tetragonal Mn3Ni [I4/mmm]; MEAM (force field); volume of the unit cell: 194.0 Å³; number of atoms in the cell: 16
monoclinic LiAlSi2O6 [C2/c]; r2SCAN meta-GGA; volume of the conventional unit cell: 389.6 Å³; number of formula units Z: 4
B2NP [R3m]; PET-OMAD-S (machine-learned potential); volume of the conventional unit cell (hexagonal axes, 12 atoms): 104.1 Å³
monoclinic Bi2Sb2S3Te3 [P2/m]; PET-MAD-S 1.6+D3(BJ) (machine-learned potential); cell volume: 297.0 Å³; number of formula units Z: 1
NiCu5Sn2 [Pmm2]; r2SCAN meta-GGA; cell volume: 109.9 Å³; number of atoms in the cell: 8; volume per atom: 13.74 Å³
rhombohedral CsLi2Mg2Sn2 [R-3m]; r2SCAN meta-GGA; unit cell volume (hexagonal axes, 21 atoms): 635.0 Å³
triclinic CsKH2O2 [P1]; DFT-LDA; unit-cell volume: 86.42 Å³; number of atoms in the cell: 6
triclinic Ca2Cu(Te2O4F2)(TeO3)2 [P-1]; r2SCAN meta-GGA; unit cell volume: 312.6 Å³; number of formula units Z: 1
hexagonal Kr [P63/mmc]; PET-OMat-S+D3(BJ) (machine-learned potential); unit-cell volume: 103.7 Å³; number of atoms in the cell: 2; volume per atom: 51.83 Å³
rutile MnF2; PBEsol, at 300 K with vibrations, on the crystal relaxed again in that; volume of the unit cell (Z = 2): 77.76 Å³; volume per atom: 12.96 Å³
rhombohedral Cd3HgSe4 [R3m]; SevenNet-0 (machine-learned potential); cell volume V (hexagonal axes): 724.6 Å³; number of formula units Z: 3
21R-SiC; PET-OMAD-S (machine-learned potential); unit-cell volume (hexagonal axes, Z = 21): 434.6 Å³; volume per atom: 10.35 Å³
tetragonal Ba4Hf3TiO12 [P4/mmm]; HSE06 hybrid DFT; unit cell volume: 281.8 Å³; number of formula units Z: 1; volume per atom: 14.09 Å³
orthorhombic Cs2N5(N3) [Imm2]; HSE06 hybrid DFT; unit cell volume (20 atoms): 408.2 Å³; volume per atom: 20.41 Å³
monoclinic SnH2F2 [C2/c]; PET-MAD-S 1.6+D3(BJ) (machine-learned potential) (remark: doubtful: it relaxed to a cell whose proportions differ from the given one's by over 8%); unit cell volume (20 atoms): 276.4 Å³; volume per atom: 13.82 Å³
orthorhombic ZrCoCd [Cmcm]; r2SCAN meta-GGA; unit cell volume (12 atoms): 216.2 Å³